Simulation summary

Within r2SCAN+rVV10, amorphous Sn–In–Ga–O (16.5 at.% Sn, 11.7 at.% In, 8.4 at.% Ga and 63.3 at.% O) (remark: a learned potential made the glass; this method failed its lab check; its conductivities tend to be low) is found to have a Allen-Feldman thermal conductivity at 300 K of 0.806 W/(m K) and a thermal diffusivity at 300 K of 0.324 mm²/s.

amorphous SiC:H (31 at.% Si, 38 at.% C and 31 at.% H, 2.325 g/cm3) was studied in r2SCAN+rVV10 (remark: a learned potential made the glass; this method failed its lab check; its conductivities tend to be low), where its Allen-Feldman thermal conductivity at 300 K equals 0.992 W/(m K) and its thermal diffusivity at 300 K equals 0.500 mm²/s.

amorphous Hf–Al–Zr–Ta–O (20.3 at.% Hf, 5.4 at.% Al, 5.4 at.% Zr, 2.7 at.% Ta and 66.2 at.% O) was studied in r2SCAN+rVV10 (remark: a learned potential made the glass; this method failed its lab check; its conductivities tend to be low), where its Allen-Feldman thermal conductivity at 300 K equals 0.849 W/(m K) and its thermal diffusivity at 300 K equals 0.338 mm²/s.

Within r2SCAN+rVV10, amorphous Si–Zr–O (31 at.% Si, 2.3 at.% Zr and 66.7 at.% O) (remark: a learned potential made the glass; this method failed its lab check; its conductivities tend to be low) is found to have a Allen-Feldman thermal conductivity at 300 K of 0.874 W/(m K) and a thermal diffusivity at 300 K of 0.522 mm²/s.

amorphous Zn–In–Ga–Si–O (19.5 at.% Zn, 8.5 at.% In, 7.2 at.% Ga, 7.2 at.% Si and 57.5 at.% O) was studied in r2SCAN+rVV10 (remark: a learned potential made the glass; this method failed its lab check; its conductivities tend to be low), where its Allen-Feldman thermal conductivity at 300 K equals 0.670 W/(m K) and its thermal diffusivity at 300 K equals 0.273 mm²/s.

Within r2SCAN+rVV10, amorphous Al–Zr–Si–Mg–O (19.6 at.% Al, 7.5 at.% Zr, 7.2 at.% Si, 3.4 at.% Mg and 62.3 at.% O) (remark: a learned potential made the glass; this method failed its lab check; its conductivities tend to be low) is found to have a Allen-Feldman thermal conductivity at 300 K of 1.09 W/(m K) and a thermal diffusivity at 300 K of 0.470 mm²/s.

amorphous Sb24As17Se51Te8 was studied in r2SCAN+rVV10 (remark: a learned potential made the glass; this method failed its lab check; its conductivities tend to be low), where its Allen-Feldman thermal conductivity at 300 K equals 0.156 W/(m K) and its thermal diffusivity at 300 K equals 0.119 mm²/s.

amorphous Hf–Al–Zr–O (18.4 at.% Hf, 8.7 at.% Al, 7.7 at.% Zr and 65.2 at.% O) was studied in r2SCAN+rVV10 (remark: a learned potential made the glass; this method failed its lab check; its conductivities tend to be low), where its Allen-Feldman thermal conductivity at 300 K equals 0.896 W/(m K) and its thermal diffusivity at 300 K equals 0.353 mm²/s.

Within r2SCAN+rVV10, amorphous Al70Hf18Si12 oxynitride with 50% N (remark: a learned potential made the glass; this method failed its lab check; its conductivities tend to be low) is found to have a Allen-Feldman thermal conductivity at 300 K of 1.11 W/(m K) and a thermal diffusivity at 300 K of 0.464 mm²/s.

Within r2SCAN+rVV10, amorphous GaGeSe (atomic ratio Ga:Ge:Se = 26:12:62) (remark: a learned potential made the glass; this method failed its lab check; its conductivities tend to be low) is found to have a Allen-Feldman thermal conductivity at 300 K of 0.192 W/(m K) and a thermal diffusivity at 300 K of 0.135 mm²/s.

amorphous Al–Y–Si–O–N (25.5 at.% Al, 11 at.% Y, 5.9 at.% Si, 39.1 at.% O and 18.4 at.% N) was studied in r2SCAN+rVV10 (remark: a learned potential made the glass; this method failed its lab check; its conductivities tend to be low), where its Allen-Feldman thermal conductivity at 300 K equals 1.03 W/(m K) and its thermal diffusivity at 300 K equals 0.452 mm²/s.

Within r2SCAN+rVV10, amorphous SiSbSe (atomic ratio Si:Sb:Se = 25:15:60) (remark: a learned potential made the glass; this method failed its lab check; its conductivities tend to be low) is found to have a Allen-Feldman thermal conductivity at 300 K of 0.136 W/(m K) and a thermal diffusivity at 300 K of 0.114 mm²/s.

amorphous Ta59Sr18Zr18Si5 oxide was studied in r2SCAN+rVV10 (remark: a learned potential made the glass; this method failed its lab check; its conductivities tend to be low), where its Allen-Feldman thermal conductivity at 300 K equals 0.660 W/(m K) and its thermal diffusivity at 300 K equals 0.302 mm²/s.

Within r2SCAN+rVV10, amorphous Al–Mg–Sr–O–N (29.7 at.% Al, 11.2 at.% Mg, 7.8 at.% Sr, 27.2 at.% O and 24.1 at.% N) (remark: a learned potential made the glass; this method failed its lab check; its conductivities tend to be low) is found to have a Allen-Feldman thermal conductivity at 300 K of 1.08 W/(m K) and a thermal diffusivity at 300 K of 0.479 mm²/s.

amorphous SiN0.053 (2.368 g/cm3) was studied in r2SCAN+rVV10 (remark: a learned potential made the glass; this method failed its lab check; its conductivities tend to be low), where its Allen-Feldman thermal conductivity at 300 K equals 0.779 W/(m K) and its thermal diffusivity at 300 K equals 0.455 mm²/s.

amorphous GeTeSe (atomic ratio Ge:Te:Se = 31:37:32) was studied in r2SCAN+rVV10 (remark: a learned potential made the glass; this method failed its lab check; its conductivities tend to be low), where its Allen-Feldman thermal conductivity at 300 K equals 0.132 W/(m K) and its thermal diffusivity at 300 K equals 0.107 mm²/s.

amorphous Ta–Ti–Ge–Nb–O (15.2 at.% Ta, 6.7 at.% Ti, 6.1 at.% Ge, 2.4 at.% Nb and 69.6 at.% O) was studied in r2SCAN+rVV10 (remark: a learned potential made the glass; this method failed its lab check; its conductivities tend to be low), where its Allen-Feldman thermal conductivity at 300 K equals 0.670 W/(m K) and its thermal diffusivity at 300 K equals 0.310 mm²/s.

amorphous Si–Al–O–N (30.9 at.% Si, 9.7 at.% Al, 25.5 at.% O and 33.9 at.% N) was studied in r2SCAN+rVV10 (remark: a learned potential made the glass; this method failed its lab check; its conductivities tend to be low), where its Allen-Feldman thermal conductivity at 300 K equals 1.24 W/(m K) and its thermal diffusivity at 300 K equals 0.599 mm²/s.

Within r2SCAN+rVV10, amorphous Si–La–Zr–P–O (23.6 at.% Si, 4.4 at.% La, 3.4 at.% Zr, 2.4 at.% P and 66.3 at.% O) (remark: a learned potential made the glass; this method failed its lab check; its conductivities tend to be low) is found to have a Allen-Feldman thermal conductivity at 300 K of 0.673 W/(m K) and a thermal diffusivity at 300 K of 0.369 mm²/s.

amorphous SiCN:H (60 at.% Si, 10 at.% C, 11 at.% N and 19 at.% H, 2.290 g/cm3) was studied in r2SCAN+rVV10 (remark: a learned potential made the glass; the alloy has partly unmixed; this method failed its lab check; its conductivities tend to be low), where its Allen-Feldman thermal conductivity at 300 K equals 0.673 W/(m K) and its thermal diffusivity at 300 K equals 0.372 mm²/s.

Within r2SCAN+rVV10, amorphous SiN:H (57 at.% Si, 13 at.% N and 30 at.% H, 2.088 g/cm3) (remark: a learned potential made the glass; this method failed its lab check; its conductivities tend to be low) is found to have a Allen-Feldman thermal conductivity at 300 K of 0.551 W/(m K) and a thermal diffusivity at 300 K of 0.315 mm²/s.

amorphous Hf–Zr–Y–Ti–O (17.3 at.% Hf, 9.9 at.% Zr, 4.1 at.% Y, 2.7 at.% Ti and 66 at.% O) was studied in r2SCAN+rVV10 (remark: a learned potential made the glass; this method failed its lab check; its conductivities tend to be low), where its Allen-Feldman thermal conductivity at 300 K equals 0.881 W/(m K) and its thermal diffusivity at 300 K equals 0.348 mm²/s.

Within r2SCAN+rVV10, amorphous Nb–Si–La–O (19.4 at.% Nb, 7.4 at.% Si, 4 at.% La and 69.2 at.% O) (remark: a learned potential made the glass; this method failed its lab check; its conductivities tend to be low) is found to have a Allen-Feldman thermal conductivity at 300 K of 0.658 W/(m K) and a thermal diffusivity at 300 K of 0.330 mm²/s.

amorphous In–Sn–Al–O (16.2 at.% In, 12 at.% Sn, 9.4 at.% Al and 62.4 at.% O) was studied in r2SCAN+rVV10 (remark: a learned potential made the glass; this method failed its lab check; its conductivities tend to be low), where its Allen-Feldman thermal conductivity at 300 K equals 0.795 W/(m K) and its thermal diffusivity at 300 K equals 0.322 mm²/s.

amorphous Al61Ti29La10 oxide was studied in r2SCAN+rVV10 (remark: a learned potential made the glass; this method failed its lab check; its conductivities tend to be low), where its Allen-Feldman thermal conductivity at 300 K equals 1.21 W/(m K) and its thermal diffusivity at 300 K equals 0.486 mm²/s.

Within r2SCAN+rVV10, amorphous Ti–Nb–Zr–Si–O (9.6 at.% Ti, 8.6 at.% Nb, 7.7 at.% Zr, 6.1 at.% Si and 68.1 at.% O) (remark: a learned potential made the glass; this method failed its lab check; its conductivities tend to be low) is found to have a Allen-Feldman thermal conductivity at 300 K of 0.904 W/(m K) and a thermal diffusivity at 300 K of 0.392 mm²/s.

Within r2SCAN+rVV10, amorphous Si61Ga39 oxide (remark: a learned potential made the glass; the cells have voids; this method failed its lab check; its conductivities tend to be low) is found to have a Allen-Feldman thermal conductivity at 300 K of 0.650 W/(m K) and a thermal diffusivity at 300 K of 0.355 mm²/s.

Within r2SCAN+rVV10, amorphous Ga–La–Te–O (8.3 at.% Ga, 7.9 at.% La, 19.8 at.% Te and 64 at.% O) (remark: a learned potential made the glass; this method failed its lab check; its conductivities tend to be low) is found to have a Allen-Feldman thermal conductivity at 300 K of 0.514 W/(m K) and a thermal diffusivity at 300 K of 0.248 mm²/s.

Within r2SCAN+rVV10, amorphous Hf–La–Ta–O (16 at.% Hf, 13.5 at.% La, 5.2 at.% Ta and 65.3 at.% O) (remark: a learned potential made the glass; this method failed its lab check; its conductivities tend to be low) is found to have a Allen-Feldman thermal conductivity at 300 K of 0.742 W/(m K) and a thermal diffusivity at 300 K of 0.321 mm²/s.

Within r2SCAN+rVV10, amorphous Si16Te84 (remark: a learned potential made the glass; this method failed its lab check; its conductivities tend to be low) is found to have a Allen-Feldman thermal conductivity at 300 K of 0.123 W/(m K) and a thermal diffusivity at 300 K of 0.113 mm²/s.

amorphous Bi–Al–W–Te–O (13.9 at.% Bi, 7.5 at.% Al, 3.6 at.% W, 10.7 at.% Te and 64.3 at.% O) was studied in r2SCAN+rVV10 (remark: a learned potential made the glass; this method failed its lab check; its conductivities tend to be low), where its Allen-Feldman thermal conductivity at 300 K equals 0.470 W/(m K) and its thermal diffusivity at 300 K equals 0.230 mm²/s.